Formula	Functional	Remark	Result
Mg₀.₆Al₀.₄O₀.₈₇N₀.₂₂–4H-SiC interface	r2SCAN with hybrid band edges	a learned potential made the glass	valence band offset (barrier for holes) 1.516 eV
Sc₃Zn in contact with HfO₂	r2SCAN with HSE06 band edges	a learned potential made the glass; doubtful	hole barrier height 4.57 eV
AlMo on amorphous ZrO2	r2SCAN with HSE06 band edges	a learned potential made the glass; doubtful	hole barrier height 4.14 eV
crystalline IrRu in contact with ZrO₂, with 4.5 interfacial O atoms per nm²	r2SCAN with HSE06 band edges	a learned potential made the glass; doubtful	hole barrier height 2.774 eV
BaPt in contact with ZrO₂	r2SCAN with HSE06 band edges	a learned potential made the glass; doubtful	hole barrier height 4.334 eV
Sr₃Sb in contact with HfO₂	r2SCAN with HSE06 band edges	a learned potential made the glass; doubtful	hole barrier height 4.707 eV
Ga₀.₈Sr₀.₂O₁.₄–4H-SiC interface	r2SCAN with hybrid band edges	a learned potential made the glass	valence band offset (barrier for holes) 2.962 eV
CdTl on amorphous ZrO2	r2SCAN with HSE06 band edges	a learned potential made the glass; doubtful	hole barrier height 3.948 eV